Computed values

Within DFT-HSE06, NaTbO2 [I41/amd, No. 141] is found to have a volume of the unit cell (16 atoms) of 221.1 Å³.
Within DFT-r2SCAN, Co2ZnSn [Fm-3m] is found to have a unit-cell volume of 211.2 Å³ and a number of atoms in the cell of 16.
Within PET-OMAD-S (machine-learned potential), CsLiMgS2 [I-4m2] is found to have a volume of the unit cell of 239.1 Å³, a number of atoms in the cell of 10 and a volume per atom of 23.91 Å³.
Within PET-OMat-S (machine-learned potential), FeRh5 [P2/m] is found to have a volume of the conventional unit cell of 80.84 Å³ and a number of formula units Z of 1.
Eu2ZrTiO6 [P4/mmm, No. 123] was studied in DFT-PBEsol, where its cell volume equals 129.0 Å³ and its number of formula units Z equals 1.
Within DFT-PBEsol, Pd5Ag2 [C2/c] is found to have a unit cell volume (Z = 4) of 424.3 Å³.
HgSnBi2 [I-42d, No. 122] was studied in DFT-r2SCAN, where its conventional cell volume equals 616.7 Å³ and its number of atoms in the cell equals 16.
Within DFT-r2SCAN, Ge5C [P-6m2, No. 187] is found to have a conventional cell volume of 229.5 Å³, a number of formula units Z of 2 and a volume per atom of 19.12 Å³.